Within r2SCAN, Zn6Y5Ba (space group Cmmm) is found to have an interband ε2 (0.5 eV) of 59, an interband ε2 (0.75 eV) of 28, an interband ε2 (1 eV) of 20, an interband ε2 (1.25 eV) of 21, an interband ε2 (1.5 eV) of 20 and an interband ε2 (2 eV) of 17.

The (110) surface of Mo3Ir (space group Pm-3n) was studied in PBEsol, where its surface energy equals 3.23 J/m2.

Within r2SCAN with HSE06 band edges, a tantalum interstitial in Ni3Ta2S8 (space group Pbam) (under the most favorable growth conditions for the defect) (remark: further charges may be stable) is found to have a formation energy with Fermi level at valence band top (charge +3) of 0.56 eV.

amorphous As14Te54S32 was studied in r2SCAN with HSE06's shift (remark: a learned potential made the glass), where its refractive index at 1550 nm equals 4.165.

Y4SeS5 (space group Immm) was studied in r2SCAN+rVV10, where its nearest neighbours (Y–S) equals 2.68 Å and its nearest neighbours (Y–Se) equals 2.82 Å.

Sc11Ga4Al9 (space group Cmmm) was studied in r2SCAN, where its states at the Fermi level equals 0.36 per eV per atom.

Within r2SCAN+rVV10 shifted to the HSE06 gap, Cu2Cs3Br5 (space group Pnma) is found to have an onset of direct absorption at 1 per μm of 4.14 eV, a calculated onset above band gap of 0.24 eV, an onset of direct absorption at 10 per μm of 5.22 eV, a direct absorption at 589 nm of 0.00 per μm and an efficiency of an ideal solar cell 0.5 μm thick by direct absorption of 0.0 %.

ZrTaP3O12 (space group R3c) was studied in r2SCAN, where its mean on site force constant (Zr) equals 429 N/m, its mean on site force constant (Ta) equals 578 N/m, its mean on site force constant (P) equals 1017 N/m and its mean on site force constant (O) equals 365 N/m.